Simulation summary

According to HLE16, C4H5N3Se5 (P-1) (remark: doubtful) has an average electron effective mass of 2.77 m_e. According to r²SCAN+U, In₃CrO₆ (R3̄, #148) has an average electron effective mass of 0.29 m_e. At the DFT-PBEsol level, ordered AgCl₀.₇₅Br₀.₂₅ (I4̄2m, #121) shows an average electron effective mass of 0.24 m_e. At the DFT (r2SCAN) level, Cs2K4Cu2O5 (C2/m) shows an average electron effective mass of 15.00 m_e. At the r²SCAN+D3(BJ) level, InGeAsS (P3m1, #156) shows an average electron effective mass of 0.14 m_e. According to r²SCAN+U, SrCaCrNbO₆ (Pc, #7) has an average electron effective mass of 1.50 m_e. According to r²SCAN+U, BiCrWO6 (P42nm) has an average electron effective mass of 4.70 m_e. According to DFT (r2SCAN), ordered ZnSe₀.₆₂₅Te₀.₃₇₅ (P3m1, #156) has an average electron effective mass of 0.13 m_e. At the DFT (r2SCAN) level, BeCd₃Se₂Te₂ (Fmm2, #42) shows an average electron effective mass of 0.13 m_e. At the DFT (r2SCAN) level, LiZrPtTl (F4̄3m, #216) shows an average electron effective mass of 1.30 m_e. According to DFT (r2SCAN), Ba₃TiZr₂O₉ (P3̄m1, #164) has an average electron effective mass of 0.69 m_e. According to DFT-PBEsol, SnSi3O8 (C2) has an average electron effective mass of 0.80 m_e.